r2SCAN predicts that PaSb (space group R-3m) has a conventional cell volume (hexagonal axes, Z = 3) of 180.8 Å³.
SevenNet-0+D3(BJ) (machine-learned potential) gives 1T-PtS2 (space group P-3m1) a unit cell volume of 52.29 Å³ and a number of formula units Z of 1.
HSE03 gives HgSn (space group Pm-3m) a unit cell volume of 51.94 Å³ and a number of atoms in the cell of 2.
r2SCAN-L predicts that LiAgSe (space group Cmme) has a cell volume V of 259.1 Å³, a number of atoms in the cell of 12 and a volume per atom of 21.60 Å³.
PET-MAD-S 1.6 (machine-learned potential) gives KAuSe2 (space group P4/mbm) a conventional cell volume of 223.4 Å³, a number of atoms in the cell of 8 and a volume per atom of 27.93 Å³.
revPBE predicts that Li2PbO2 (space group C2/c) has a conventional cell volume (Z = 4) of 321.6 Å³.
PBEsol predicts that In4AlAs5 (space group R3m) has a conventional cell volume (hexagonal axes, 30 atoms) of 812.0 Å³.
MACE-MPA-0 (machine-learned potential) predicts that Pb5TaSb3O15 (space group P3m1) has a cell volume (Z = 1) of 338.3 Å³.
rev-vdW-DF2 predicts that K2CuAsCl6 (space group Fm-3m) has a conventional cell volume (40 atoms) of 992.0 Å³.
rVV10 gives C4H6S4 (space group P21/c) a cell volume V (28 atoms) of 353.5 Å³.
r2SCAN gives Ir10CoAu (space group C2/m) a volume of the unit cell (Z = 2) of 342.2 Å³.
PET-OMAD-S (machine-learned potential) predicts that fcc Zn has a unit cell volume (4 atoms) of 56.89 Å³.